Computed values

| formula | symmetry | case | theory | density of states within about 0.4 eV of the Fermi level [states/eV per atom] |
|---|---|---|---|---|
| ZrNbC | P3m1 | 1 + 1 superlattice | HSEsol | 0.648 |